Calculated properties

Compound & Space group & Method & Result \\
\hline
BaSrNiF6 & P-31c & r2SCAN+U & nearest neighbours (Ni–F) 2.02 Å; nearest neighbours (Sr–F) 2.40 Å; nearest neighbours (Ba–F) 2.61 Å \\
Y$_{8}$GeAs$_{3}$Te$_{4}$ & R$\bar{3}$m, rhombohedral & r2SCAN+rVV10 & nearest neighbours (Y–Ge) 2.86 Å; nearest neighbours (Y–As) 2.87 Å; nearest neighbours (Y–Te) 3.11 Å \\